DFT results

formula	symmetry	functional	result
Li2HgSiS2Se2	C2	DFT-r2SCAN	unit cell volume 355.6 Å³; number of atoms in the cell 16
LiLuZn	P-62m	MS-B86bl	volume of the conventional unit cell 180.1 Å³; number of formula units Z 3
In₅Sb₃	No. 139	PET-OMAD-S (machine-learned potential)	cell volume V (Z = 2) 418.1 Å³; volume per atom 26.13 Å³
WZ InAs	-	r2SCAN+rVV10	unit cell volume 112.7 Å³; number of atoms in the cell 4; volume per atom 28.18 Å³
Cu₂InAlS₄	No. 82	HSE06+D3	unit cell volume 308.2 Å³; number of atoms in the cell 16
Ta2NbB6	P-3m1	DFT-r2SCAN	cell volume V 176.2 Å³; number of formula units Z 2
CaCu₃Al₄O₁₂	No. 204	DFT-r2SCAN	cell volume 359.2 Å³; number of atoms in the cell 40; volume per atom 8.980 Å³
orthorhombic Ag₂CrO₄	-	vdW-DF2	cell volume (28 atoms) 429.8 Å³
KNi2Se2	I4/mmm	SevenNet-0 (machine-learned potential)	cell volume 209.0 Å³; number of formula units Z 2; volume per atom 20.90 Å³
ScInAl2N4	Cm	DFT-HSE06	volume of the unit cell 162.4 Å³; number of atoms in the cell 16
Tl₂HgGeTe₄	No. 121	PET-OMAD-S (machine-learned potential)	volume of the unit cell 483.3 Å³; number of formula units Z 2
ScAlN2	P4/mmm	DFT-r2SCAN	conventional cell volume 40.04 Å³; number of formula units Z 1; volume per atom 10.01 Å³
cubic BaPtAs	-	DFT-PBEsol	unit cell volume (Z = 4) 303.2 Å³
Nb₂Se	No. 139	optB86b-vdW	cell volume 244.0 Å³; number of atoms in the cell 12
Ti₂TaSn	No. 131	DFT-r2SCAN	cell volume 144.8 Å³; number of atoms in the cell 8
Ba3Zn2As4	C2/m	DFT-r2SCAN	unit cell volume (18 atoms) 506.7 Å³; volume per atom 28.15 Å³
TlAgS	Pnma	DFT-r2SCAN	unit cell volume (12 atoms) 291.8 Å³; volume per atom 24.32 Å³
W₄ZnGeC₂	No. 187	DFT-PBEsol	unit cell volume (Z = 1) 104.3 Å³
rock-salt PbSe	No. 225	GFN1-xTB (tight binding)	unit cell volume 208.0 Å³; number of formula units Z 4
Co9ZnGa2	P4/mmm	PET-OMat-S (machine-learned potential)	volume of the conventional unit cell (12 atoms) 139.1 Å³
In₄AlGaP₃As₃	No. 8	DFT-PBE	unit cell volume 623.2 Å³; number of atoms in the cell 24
Rb₅Na₃S₄	No. 6	DFT-r2SCAN	unit cell volume (12 atoms) 367.8 Å³
MgBeCd₄Zn₂Te₈	No. 8	DFT-r2SCAN	conventional cell volume 1013 Å³; number of atoms in the cell 32
Fe₄Ni₅Pd₂	No. 12	DFT-r2SCAN	unit cell volume (Z = 2) 264.7 Å³